At the rVV10 level, CsCl-type AuLi in Pm-3m shows a volume of the unit cell of 31.25 Å³ and a number of atoms in the cell of 2.

At the r²SCAN+rVV10 level, rhombohedral Sr2CaBr6 in R-3 shows a volume of the unit cell (hexagonal axes) of 946.6 Å³ and a number of atoms in the cell of 27.

At the WC level, monoclinic RuCo4Si10 in C2/m shows a volume of the conventional unit cell of 390.8 Å³ and a number of formula units Z of 2.

According to MACE-MPA-0 (machine-learned potential), cubic Ba2OsH6 in Fm-3m has a volume of the conventional unit cell of 532.3 Å³ and a number of formula units Z of 4.

According to DFT (PBE), cubic ordered AlSb0.75As0.25 in P-43m has a cell volume V of 227.1 Å³ and a number of atoms in the cell of 8.

According to DFT-LDA, trigonal ordered HfS0.5Se1.5 in P3m1 has a cell volume V of 135.5 Å³ and a number of atoms in the cell of 6.

At the DFT (PBEsol) level, cubic In4CN3 in Pm-3m shows a unit cell volume (8 atoms) of 102.4 Å³.

According to r²SCAN+rVV10, orthorhombic TaRuPtCu in Pmmm has a unit cell volume (Z = 1) of 56.91 Å³.

At the DFT (PBE) level, orthorhombic TiNbAl4 in Amm2 shows a conventional cell volume of 196.6 Å³ and a number of formula units Z of 2.

At the DFT (r2SCAN) level, rhombohedral Zn4TeSe3 in R3m shows a volume of the conventional unit cell (hexagonal axes) of 579.6 Å³ and a number of formula units Z of 3.

According to DFT (PBEsol), trigonal FeMoAl in P-3m1 (remark: not the ground state) has a conventional cell volume (6 atoms) of 80.30 Å³.

At the r²SCAN+rVV10 level, LiCePo2 in R-3m shows a volume of the conventional unit cell (hexagonal axes, Z = 3) of 394.3 Å³.

According to DFT (PBEsol), tetragonal LaGa6AlN8 in P-42m has a cell volume V (Z = 1) of 196.4 Å³ and a volume per atom of 12.28 Å³.

According to DFT (r2SCAN), monoclinic CoPt4Ni3Si4 in Pm has a conventional cell volume of 151.9 Å³ and a number of atoms in the cell of 12.

At the DFT (r2SCAN) level, AgAu8Ga6 in R-3 shows a cell volume (hexagonal axes) of 842.9 Å³, a number of formula units Z of 3 and a volume per atom of 18.73 Å³.

According to rev-vdW-DF2, InSBr in P3m1 has a volume of the conventional unit cell of 78.84 Å³ and a number of formula units Z of 1.